formula	space group	functional	remark	energy of NH3's fragments side by side in r2SCAN [eV]
CuSr (11-20)	No. 194	r2SCAN	on (11−20), N next to Sr, H to Cu	-1.37